Calculated properties

| Compound | Space group | Method | Result |
|---|---|---|---|
| Ba2Bi2O2S3 | C2/m | r2SCAN+rVV10 | unit cell volume (Z = 2) 439.4 Å³ |
| 1T-ZrTe2 | P-3m1 | optB86b-vdW | unit cell volume 89.16 Å³; number of formula units Z 1; volume per atom 29.72 Å³ |